cubic CaHg2TiF6 (calcium mercury titanium fluoride) (Fm-3m, no. 225) was studied in the Bethe-Salpeter equation (on r2SCAN's bands), where its BSE binding energy of the lowest singlet exciton equals 1.018 eV, its energy of the first bright exciton relative to the lowest singlet exciton equals 0.000 meV, its total oscillator strength of the lowest bright exciton equals 0.73 per nm³, its f_osc (first bright exciton, optimal polarization) equals 0.7 per nm³ and its ΔEST equals 168.6 meV. monoclinic La3AcN2Te3 (Cm, no. 8) was studied in the Bethe-Salpeter equation (on r2SCAN's bands), where its BSE binding energy of the lowest singlet exciton equals 0.227 eV, its energy of the first bright exciton relative to the lowest singlet exciton equals 67 meV, its splitting between the lowest singlet and the first non-dark singlet equals 67 meV and its ΔEST equals 8.8 meV. Within the Bethe-Salpeter equation (on r2SCAN's bands), monoclinic Rb2YInCl6 (rubidium yttrium indium chloride) (P2_1/c, no. 14) is found to have a BSE binding energy of the lowest singlet exciton of 0.832 eV and an exciton energy difference E(S1) − E(T1) of 1035.2 meV. monoclinic Li2CeBr4Cl2 (C2/m, no. 12) was studied in the Bethe-Salpeter equation (on r2SCAN's bands), where its BSE binding energy of the lowest singlet exciton equals 1.366 eV, its energy of the first bright exciton relative to the lowest singlet exciton equals 807 meV, its total oscillator strength of the lowest bright exciton equals 0.15 per nm³, its f_osc (first bright exciton, optimal polarization) equals 0.5 per nm³ and its ΔEST equals 1.8 meV. trigonal potassium hexachloroplumbate(IV) (P-31m, no. 162) was studied in the Bethe-Salpeter equation (on r2SCAN's bands), where its BSE binding energy of the lowest singlet exciton equals 1.971 eV and its ΔEST equals 231.3 meV. rhombohedral ScAlSb2O6 (R3, no. 146) was studied in the Bethe-Salpeter equation (on r2SCAN's bands), where its BSE binding energy of the lowest singlet exciton equals 0.742 eV, its energy of the first bright exciton relative to the lowest singlet exciton equals 0.000 meV, its splitting between the lowest singlet and the first non-dark singlet equals 0.000 meV, its total oscillator strength of the lowest bright exciton equals 4.65 per nm³, its f_osc (first bright exciton, optimal polarization) equals 7.0 per nm³ and its ΔEST equals 585.1 meV. Within the Bethe-Salpeter equation (on r2SCAN's bands), triclinic SbS2F7 (P1, no. 1) is found to have a BSE binding energy of the lowest singlet exciton of 1.345 eV and a ΔEST of 618.5 meV. Within the Bethe-Salpeter equation (on r2SCAN's bands), rhombohedral K3Co(OH)6 (R-3c, no. 167) is found to have a BSE binding energy of the lowest singlet exciton of 3.799 eV, an energy of the first bright exciton relative to the lowest singlet exciton of 2852 meV, a splitting between the lowest singlet and the first non-dark singlet of 2852 meV, a total oscillator strength of the lowest bright exciton of 0.14 per nm³, a f_osc (first bright exciton, optimal polarization) of 0.4 per nm³ and a ΔEST of 745.1 meV. tetragonal zirconium orthosilicate (I4_1/amd, no. 141) was studied in the Bethe-Salpeter equation (on r2SCAN's bands), where its BSE binding energy of the lowest singlet exciton equals 1.068 eV, its energy of the first bright exciton relative to the lowest singlet exciton equals 0.000 meV and its ΔEST equals 119.6 meV. Within the Bethe-Salpeter equation (on r2SCAN's bands), monoclinic potassium dititanate (C2/m, no. 12) (gap: G0W0) is found to have a BSE binding energy of the lowest singlet exciton of 1.514 eV, an energy of the first bright exciton relative to the lowest singlet exciton of 0.000 meV, a splitting between the lowest singlet and the first non-dark singlet of 0.000 meV, a total oscillator strength of the lowest bright exciton of 0.13 per nm³, a f_osc (first bright exciton, optimal polarization) of 0.4 per nm³ and a ΔEST of 46.6 meV. Within the Bethe-Salpeter equation (on r2SCAN's bands), ZnNH (P213) is found to have a BSE binding energy of the lowest singlet exciton of 0.274 eV, an energy of the first bright exciton relative to the lowest singlet exciton of 0.000 meV and a total oscillator strength of the lowest bright exciton of 1.50 per nm³. Within the Bethe-Salpeter equation (on r2SCAN's bands), orthorhombic PSCl (Cmce, no. 64) is found to have a BSE binding energy of the lowest singlet exciton of 0.637 eV, an energy of the first bright exciton relative to the lowest singlet exciton of 339 meV, a total oscillator strength of the lowest bright exciton of 1.70 per nm³, a f_osc (first bright exciton, optimal polarization) of 5.1 per nm³ and a ΔEST of 539.6 meV. Within the Bethe-Salpeter equation (on r2SCAN's bands), CsSc(SO4)2 (P-3m1) is found to have a BSE binding energy of the lowest singlet exciton of 1.606 eV, an energy of the first bright exciton relative to the lowest singlet exciton of 332 meV, a total oscillator strength of the lowest bright exciton of 0.80 per nm³ and a ΔEST of 37.8 meV. Na6H2TeS (Fm-3m) was studied in the Bethe-Salpeter equation (on r2SCAN's bands), where its BSE binding energy of the lowest singlet exciton equals 0.442 eV, its energy of the first bright exciton relative to the lowest singlet exciton equals 0.000 meV, its total oscillator strength of the lowest bright exciton equals 8.61 per nm³, its f_osc (first bright exciton, optimal polarization) equals 8.6 per nm³ and its ΔEST equals 234.6 meV. trigonal Ge2PoO6 (P-31m, no. 162) was studied in the Bethe-Salpeter equation (on r2SCAN's bands), where its BSE binding energy of the lowest singlet exciton equals 0.253 eV, its energy of the first bright exciton relative to the lowest singlet exciton equals 0.000 meV, its total oscillator strength of the lowest bright exciton equals 3.77 per nm³ and its f_osc (first bright exciton, optimal polarization) equals 5.6 per nm³. Within the Bethe-Salpeter equation (on r2SCAN's bands), Ba2TiS4 (Pnma) is found to have a BSE binding energy of the lowest singlet exciton of 0.414 eV, an energy of the first bright exciton relative to the lowest singlet exciton of 5 meV, a splitting between the lowest singlet and the first non-dark singlet of 5 meV, a total oscillator strength of the lowest bright exciton of 0.39 per nm³, a f_osc (first bright exciton, optimal polarization) of 1.2 per nm³ and a ΔEST of 233.7 meV. Cs2AgRhF6 (Fm-3m) was studied in the Bethe-Salpeter equation (on r2SCAN's bands), where its BSE binding energy of the lowest singlet exciton equals 2.676 eV and its ΔEST equals 565.5 meV. tetragonal RbNaO (rubidium sodium oxide) (P4/nmm, no. 129) was studied in the Bethe-Salpeter equation (on r2SCAN's bands), where its BSE binding energy of the lowest singlet exciton equals 0.513 eV, its energy of the first bright exciton relative to the lowest singlet exciton equals 0.000 meV, its total oscillator strength of the lowest bright exciton equals 1.82 per nm³ and its f_osc (first bright exciton, optimal polarization) equals 2.7 per nm³. Rb2CuRhF6 (Fm-3m) was studied in the Bethe-Salpeter equation (on r2SCAN's bands), where its BSE binding energy of the lowest singlet exciton equals 0.234 eV, its energy of the first bright exciton relative to the lowest singlet exciton equals 51 meV, its total oscillator strength of the lowest bright exciton equals 6.75 per nm³ and its ΔEST equals 142.4 meV. ZnPt(CN)4 (P42/mcm) was studied in the Bethe-Salpeter equation (on r2SCAN's bands), where its BSE binding energy of the lowest singlet exciton equals 2.164 eV, its energy of the first bright exciton relative to the lowest singlet exciton equals 0.000 meV, its splitting between the lowest singlet and the first non-dark singlet equals 0.000 meV, its total oscillator strength of the lowest bright exciton equals 0.81 per nm³, its f_osc (first bright exciton, optimal polarization) equals 1.2 per nm³ and its ΔEST equals 726.6 meV. Within the Bethe-Salpeter equation (on r2SCAN's bands), tetragonal Ca3Cu2S2F4 (I4/mmm, no. 139) is found to have a BSE binding energy of the lowest singlet exciton of 0.426 eV, an energy of the first bright exciton relative to the lowest singlet exciton of 0.000 meV, a total oscillator strength of the lowest bright exciton of 0.65 per nm³ and a ΔEST of 41.2 meV. Within the Bethe-Salpeter equation (on r2SCAN's bands), monoclinic aluminum orthovanadate (P2/c, no. 13) is found to have a BSE binding energy of the lowest singlet exciton of 0.426 eV, an energy of the first bright exciton relative to the lowest singlet exciton of 0.000 meV, a total oscillator strength of the lowest bright exciton of 1.65 per nm³ and a ΔEST of 172.6 meV. AgRh(CO3)2 (R-3) was studied in the Bethe-Salpeter equation (on r2SCAN's bands), where its BSE binding energy of the lowest singlet exciton equals 1.364 eV, its energy of the first bright exciton relative to the lowest singlet exciton equals 805 meV, its splitting between the lowest singlet and the first non-dark singlet equals 805 meV, its total oscillator strength of the lowest bright exciton equals 1.50 per nm³, its f_osc (first bright exciton, optimal polarization) equals 2.2 per nm³ and its ΔEST equals 481.8 meV. Within the Bethe-Salpeter equation (on r2SCAN's bands), monoclinic CsSbO2 (C2/c, no. 15) is found to have a BSE binding energy of the lowest singlet exciton of 0.931 eV, an energy of the first bright exciton relative to the lowest singlet exciton of 494 meV, a total oscillator strength of the lowest bright exciton of 0.22 per nm³ and a ΔEST of 484.5 meV. triclinic Cs3AgP4O12 (P1, no. 1) (gap: G0W0) was studied in the Bethe-Salpeter equation (on r2SCAN's bands), where its BSE binding energy of the lowest singlet exciton equals 2.291 eV, its splitting between the lowest singlet and the first non-dark singlet equals 0.000 meV and its ΔEST equals 651.3 meV.